First-principles data

* Cs2Au3As2 (P-3m1): r2SCAN+rVV10 volume of the unit cell 483.1 Å³, number of atoms in the cell 14
* Zr4Al2CN (P-3m1): PET-OMat-S (machine-learned potential) cell volume (Z = 1) 135.9 Å³